NH4Cl (ammonium chloride) [#215] by rVV10 -> volume of the conventional unit cell (6 atoms) 55.80 Å³
TaNS [#198] by HSE06 -> unit cell volume 169.7 Å³, number of formula units Z 4, volume per atom 14.14 Å³
Ga(NH3)H3 (ammonia gallane) [#36] by HSE06+D3 -> unit cell volume 309.4 Å³, number of atoms in the cell 32
Na4Au2PBi [#38] by PET-OMat-S (machine-learned potential) -> unit cell volume 399.0 Å³, number of formula units Z 2
ordered Sc0.8Al0.1In0.1N [#83] by PBEsol -> unit cell volume (20 atoms) 222.0 Å³
Lu5TlWO12 [#1] by PET-OMAD-S (machine-learned potential) -> conventional cell volume (19 atoms) 246.8 Å³
CaAg2Ge2 [#139] by PET-MAD-S 1.6 (machine-learned potential) -> unit cell volume 203.9 Å³, number of formula units Z 2
TaNb3O8 [#65] by MACE-MPA-0 (machine-learned potential) -> volume of the unit cell 292.8 Å³, number of formula units Z 2
Y2In3Al3 [#47] by HSE12s -> volume of the unit cell 174.9 Å³, number of formula units Z 1
KIn3Cr2VCl12 [P1] by r2SCAN -> conventional cell volume 461.5 Å³, number of atoms in the cell 19
ilmenite-type magnesium metastannate by PBEsol -> cell volume V (hexagonal axes, Z = 6) 340.3 Å³, volume per atom 11.34 Å³
α-CsReO4 [I41/amd] by r²SCAN+rVV10 -> unit cell volume (Z = 4) 493.4 Å³
NiPdSi2 [P21/m] by PBEsol -> conventional cell volume 105.8 Å³, number of formula units Z 2
β-MnAu by LDA -> conventional cell volume 29.48 Å³, number of atoms in the cell 2
Sc3In2Te6 [C2/m] by r2SCAN -> cell volume (22 atoms) 693.9 Å³, volume per atom 31.54 Å³
Na2BePbP2 [#156] by PBEsol -> unit-cell volume (Z = 1) 129.4 Å³
HoTiGe [#129] by r2SCAN (remark: doubtful) -> unit-cell volume (Z = 2) 124.7 Å³
B2AlP2As [#156] by PET-OMat-S (machine-learned potential) -> cell volume (6 atoms) 92.18 Å³
NiAg3 [#139] by r²SCAN+rVV10 -> unit cell volume (8 atoms) 121.9 Å³
Zr4AuAg [#123] by HSE06 -> unit cell volume (Z = 1) 127.6 Å³
rock-salt zirconium carbide [#225] by LDA -> unit cell volume (Z = 4) 99.52 Å³
GeS (germanium monosulfide) [#160] by PBEsol -> volume of the unit cell (hexagonal axes, Z = 3) 115.1 Å³, volume per atom 19.18 Å³
Rb2KAs2Cl9 [P321] by r²SCAN+rVV10 -> conventional cell volume (14 atoms) 383.7 Å³
Pd6AuPt [#123] by PET-MAD-S 1.6 (machine-learned potential) -> unit cell volume 122.8 Å³, number of atoms in the cell 8